Calculated properties

crystal, symmetry, method, VB1–VB2 splitting [eV]
SrO3, "Aea2, no. 41", DFT (r2SCAN), 0.42